Simulation summary

In3Ga2As4Sb [R3m] | HISS | unit-cell volume (hexagonal axes): 806.8 Å³ | number of formula units Z: 3 | volume per atom: 26.89 Å³
Ge4SiC3 [P3m1] | PBEsol | unit-cell volume (Z = 1): 118.2 Å³
CoNiAl2 [P4/mmm] | PBEsol | unit-cell volume (4 atoms): 46.00 Å³
Ta2CrFeRu2 [C2/m] | PBEsol | unit-cell volume: 168.2 Å³ | number of atoms in the cell: 12
Y4S5Te [C2/m] | r2SCAN | unit-cell volume: 554.1 Å³ | number of formula units Z: 2
BaBeHF3 [Pnma] | r2SCAN | unit-cell volume: 325.4 Å³ | number of formula units Z: 4 | volume per atom: 13.56 Å³
ZrGa [Fm-3m] | r2SCAN | unit-cell volume: 165.4 Å³ | number of formula units Z: 4 | volume per atom: 20.68 Å³
Ni5Cr2O8 [P-3] | r2SCAN | unit-cell volume: 418.5 Å³ | number of atoms in the cell: 45
Gd2Si2O7 [P21/c] | r2SCAN | unit-cell volume (Z = 4): 521.8 Å³ | volume per atom: 11.86 Å³
FeAl2F9 [P-3m1] | PET-OMat-S (machine-learned potential) | unit-cell volume: 155.7 Å³ | number of formula units Z: 1 | volume per atom: 12.98 Å³
KCu2P2S6 [C2/m] | r2SCAN+rVV10 | unit-cell volume (Z = 2): 518.5 Å³
Au2CuSn3 [C2/m] | PBEsol | unit-cell volume (Z = 4): 506.6 Å³
TiW2Pt [Ama2] | mBEEF | unit-cell volume (Z = 4): 243.8 Å³ | volume per atom: 15.24 Å³
LiSr2Nb3O10 [I-4m2] | HSE06 | unit-cell volume (Z = 2): 427.8 Å³
Hf3Ni4Sb2As2 [I-42m] | r2SCAN | unit-cell volume: 406.6 Å³ | number of formula units Z: 2
Hf2NbWN2 [P4mm] | r2SCAN | unit-cell volume: 81.96 Å³ | number of atoms in the cell: 6